Simulation summary

| compound | space group | method | result |
|---|---|---|---|
| orthorhombic cesium copper niobium selenide Cs2CuNbSe4 | No. 70 | r²SCAN | cell volume V 2205 Å³; number of formula units Z 8 |
| chalcopyrite CdSiAs2 | I-42d | r²SCAN | cell volume 383.0 Å³; number of formula units Z 4 |
| monoclinic Ca3Cd2Se4Te | No. 8 | r²SCAN | unit cell volume 527.7 Å³; number of atoms in the cell 20 |
| monoclinic NbTe3Se8 | No. 12 | rVV10 | conventional cell volume 659.7 Å³; number of atoms in the cell 24 |
| CuLi2IrH6 | P-3m1 | HSE | volume of the unit cell 97.67 Å³; number of formula units Z 1; volume per atom 9.767 Å³ |
| Ba2LuO3F | P4/nmm | SevenNet-l3i5 (machine-learned potential) | volume of the unit cell 259.2 Å³; number of formula units Z 2 |
| cubic TiAu3 intermetallic | No. 221 | EAM (force field) | conventional cell volume 70.00 Å³; number of atoms in the cell 4; volume per atom 17.50 Å³ |
| orthorhombic digallium pentatelluride | No. 36 | r²SCAN+rVV10 | unit-cell volume 906.6 Å³; number of formula units Z 4 |
| tetragonal barium calcium antimonide BaCaSb | No. 129 | vdW-DF2 | unit cell volume 238.2 Å³; number of formula units Z 2 |
| orthorhombic potassium trihydrogen selenite | No. 60 | HSE | unit cell volume 681.6 Å³; number of atoms in the cell 48 |
| cubic calcium zirconium sulfide CaZr4S8 | No. 216 | GGA-PBE | cell volume 1278 Å³; number of formula units Z 4 |
| trigonal mercury bismuth arsenide HgBiAs | No. 156 | HSE | unit cell volume 88.15 Å³; number of atoms in the cell 3 |
| ZrTi2GeO8 | Pmmm | GGA-PBEsol | unit cell volume 129.4 Å³; number of atoms in the cell 12 |
| tetragonal titania | No. 137 | MACE-MPA-0 (machine-learned potential) | volume of the conventional unit cell 62.84 Å³; number of formula units Z 2 |
| tetragonal Au4Cd2Sn3BiSb2 | No. 121 | MACE-MPA-0 (machine-learned potential) | unit-cell volume 620.1 Å³; number of formula units Z 2 |
| monoclinic Pt3LiPd intermetallic | No. 10 | GGA-PBEsol | unit-cell volume 142.8 Å³; number of formula units Z 2 |
| hexagonal MoRu2 intermetallic | No. 194 | rMS-RPBEl | unit cell volume (6 atoms) 85.01 Å³ |
| trigonal LaAu2ZnAl2 intermetallic | No. 164 | r²SCAN | conventional cell volume (Z = 1) 120.9 Å³ |
| triclinic nickel vanadium oxide Ni4V9O27 | No. 2 | r²SCAN+U | cell volume V (Z = 2) 883.2 Å³; volume per atom 11.04 Å³ |
| rhombohedral AgMg intermetallic | No. 166 | MACE-MPA-0 (machine-learned potential) | unit cell volume (hexagonal axes, 6 atoms) 114.1 Å³; volume per atom 19.02 Å³ |
| tetragonal MoAu4 intermetallic | No. 87 | GGA-PBEsol | volume of the unit cell 165.6 Å³; number of atoms in the cell 10; volume per atom 16.56 Å³ |
| monoclinic Co2ClF3 | No. 10 | r²SCAN+U+rVV10 | conventional cell volume (Z = 2) 159.6 Å³ |
| orthorhombic SrCd2InSn intermetallic | No. 42 | rMS-RPBEl | unit cell volume 562.9 Å³; number of formula units Z 4 |
| orthorhombic zinc metavanadate | No. 38 | r²SCAN | conventional cell volume 266.9 Å³; number of formula units Z 2; volume per atom 14.83 Å³ |